First-principles data

orthorhombic NbMoMn3P5 (#20) by r²SCAN+rVV10 -> largest atomic moment 3.31 μB, magnetisation 0.00 T, size of the spin polarisation at Fermi level 0.00 %, lead of parallel spins over the best other order -16 meV per magnetic atom
tetragonal Ti2VRu (#123) by r2SCAN -> volume 15.2 Å³/atom
monoclinic BaAu2GeSe2S2 (#5) by r²SCAN and r²SCAN+rVV10 (remark: signs depend on the cell's orientation) -> Pockels coefficient (r12) 1.34 pm/V, Pockels coefficient (r41) -0.23 pm/V
monoclinic Rb2Pu3VO12 (#12) by r²SCAN+U -> volume 17.4 Å³/atom
amorphous Si50Al21La17Sr12 oxide by r²SCAN+rVV10 (remark: a learned potential made the glass) -> harmonic heat capacity (500 K) 0.689 J/(g K), harmonic heat capacity (600 K) 0.725 J/(g K)
orthorhombic RhIr2Al8 (#71) by r2SCAN -> mean Bader charge (Rh) -3.19 e, mean Bader charge (Ir) -5.21 e, mean Bader charge (Al) 1.70 e
dhcp praseodymium by r2SCAN -> electrons per atom (filled shells, Pr 5d) 2.2, band centre from the Fermi level (filled shells, Pr 5d) -0.91 eV
MgSiO3 post-perovskite (Cmcm) by WC (remark: doubtful: it includes the strain energy of another functional's geometry) -> formation energy -2.70 eV/atom [expt.: MgSiO3 (enstatite, Pbca): formation enthalpy = -1545.1 kJ/mol, or -3.2028 eV/atom (298 K)]